According to r²SCAN, BaSrCuGeSi2 (Fmmm, orthorhombic) has an electrons per atom (filled shells, Ge 4p) of 3.5, a band centre from the Fermi level (filled shells, Ge 4p) of -2.56 eV, an electrons per atom (filled shells, Si 3p) of 3.4 and a band centre from the Fermi level (filled shells, Si 3p) of -2.53 eV.

According to TM, Rh4SiP (R-3m, rhombohedral) has a formation energy of -0.73 eV/atom.

According to r²SCAN, La12Fe3In2 (I4/mmm) has a states at the Fermi level per eV per atom of its element (La 5d) of 0.83, a states at the Fermi level per eV per atom of its element (La 4f) of 0.087, a states at the Fermi level per eV per atom of its element (Fe 3d) of 0.48, a states at the Fermi level per eV per atom of its element (In 5s) of 0.020 and a states at the Fermi level per eV per atom of its element (In 5p) of 0.47.

At the r2SCAN+U level, TiAsO4 (Cm, monoclinic) shows an electron mass (along b) of 3.7 m_e, an electron mass (at 3° from a) of 4.1 m_e and an electron mass (at 3° from the normal to the ab plane) of 27 m_e.

According to r²SCAN, Ag4Ga2Al3 (P3m1) has a resistivity times mean free path along worst axis of 13.1 ×10⁻¹⁶ Ω m².

According to r²SCAN, Nb3PdCu (I4mm, tetragonal) has a formation energy of -0.14 eV/atom.

At the r²SCAN level, Yb2(C2O4)(HPO3)2·4H2O (P-1, triclinic) shows a mean electron effective mass of 47.00 m_e.

According to r2SCAN+rVV10, La4SnAs2Te (P2/m) has a mean Bader basin volume (La) of 24.1 Å³, a mean Bader basin volume (Sn) of 43.6 Å³, a mean Bader basin volume (As) of 36.5 Å³ and a mean Bader basin volume (Te) of 42.3 Å³.

At the r2SCAN+rVV10 level, TiCuBi (Pmma, orthorhombic) shows a unscreened plasma energy of free electrons of 3.79 eV, a least unscreened plasma energy over polarisations of 1.06 eV, a lowest plasmon of 14.92 eV, a sunlight absorbed by an opaque piece of 46 %, a daylight through a 10 nm film of 24 % and a width of hyperbolic range of 0.20 eV.

According to r2SCAN+U+rVV10, TlHgCoCl5 (C2/c, monoclinic) has a distance to the next valence band of its spin of 0.01 eV.

According to r2SCAN+rVV10 shifted to the HSE06 gap, AgCl4F (C2/c, monoclinic) has an onset of direct absorption at 1 per μm of 3.06 eV, a theoretical onset above band gap of 0.23 eV, an onset of direct absorption at 10 per μm of 3.81 eV, a direct absorption at 589 nm of 0.00 per μm and an efficiency of an ideal solar cell 0.5 μm thick by direct absorption of 3.9 %.

According to r²SCAN, LaPdAg (Pnma, orthorhombic) has a plasma energy of 3.4 eV, a root mean square Fermi speed of 0.46 ×10⁶ m/s, a coupling weighted logarithmic mean phonon energy of 9.7 meV, a coupling weighted root mean square phonon energy of 11 meV, a lambda times mean square phonon energy of 35 meV² and a phonon energy below which half of lambda lies of 10 meV.

According to r²SCAN, Ca2FeSn2 (C2/m) has a resistivity times mean free path along worst axis of 169 ×10⁻¹⁶ Ω m².

At the PBEsol with spin–orbit coupling level, Y4ZnTe3 (Cmmm, orthorhombic) shows an electron phonon coupling lambda of 0.22, a three lowest branches share of lambda of 25 %, a superconducting temperature of 0.00 K, a superconducting temperature anisotropic of 0.00 K, a Sommerfeld coefficient with phonon enhancement of 8.6 mJ/(K² mol of formula units) and a states of both spins at Fermi level of 0.38 per eV per atom.

At the r²SCAN level, TiIr2In (P4/mmm, tetragonal) shows a density of 14.39 g/cm³, a mean distance to the nearest neighbour of 2.759 Å, a lattice constant a of 4.200 Å, a lattice constant c of 3.578 Å and a mean distance from the Ti site to its 12 nearest neighbours of 2.829 Å.

According to HSE06, KMnCl3·2H2O (P-1, triclinic) has a sizes of the largest moments within atomic spheres (Mn) of 4.28 μB.